{"formula": "Ta3V7Si6", "sg": "#189", "xc": "r2SCAN meta-GGA", "magnetic moment per atom [Bohr magnetons per atom]": 0.20}
{"formula": "MgIn8", "sg": "I4/mmm", "xc": "PET-OMAD-S (machine-learned potential)", "remark": "doubtful: it relaxed to a cell whose proportions differ from the given one's by over 8%", "Hill shear modulus [GPa]": 6.27, "Hill-averaged Young's modulus [GPa]": 17.92, "elastic constant C11 [GPa]": 52.84, "elastic constant C12 [GPa]": 32.08, "elastic constant C13 [GPa]": 39.87, "elastic constant C33 [GPa]": 44.30}
{"formula": "MgPbSe2", "sg": "R3m", "xc": "MACE-MPA-0 (machine-learned potential)", "remark": "without LO-TO splitting", "highest-frequency Γ mode without LO–TO splitting [cm⁻¹]": 222}
{"formula": "AuSn2Sb3", "sg": "#9", "xc": "PET-OMat-S (machine-learned potential)", "Hill shear modulus [GPa]": 12.81, "Hill-averaged Young's modulus [GPa]": 34.75, "polycrystalline Poisson's ratio ν (Hill average)": 0.356, "longitudinal sound velocity v_l (polycrystalline) [km/s]": 3.020, "transverse elastic wave velocity in the polycrystal [km/s]": 1.428, "θ_D from elastic constants [K]": 145.9}